DFT results

* V$_2$HfO$_6$ (No. 12): PBEsol+DMFT at 600 K magnetic-ion contribution to the states at the poorer edge of the DMFT gap (0 if there is no gap or a wide band sets it) 80 %
* La4In2O (I4/mmm): r²SCAN volume-specific absorption cross-section σ$_{abs}$/V of a small sphere in H₂O (400–700 nm) 24 μm²/μm³, volume-specific absorption cross-section σ$_{abs}$/V of a small sphere in H₂O (700–1350 nm) 6.9 μm²/μm³
* Zn$_2$Ag$_4$Ba$_3$ (No. 12): r²SCAN real part of the dielectric constant at a wavelength of 633 nm -9.1, Im(ε) at 633 nm 11
* Al$_3$Ru$_2$La$_3$ (No. 12): r²SCAN ρλ product along the least favorable axis 37.2 ×10⁻¹⁶ Ω m²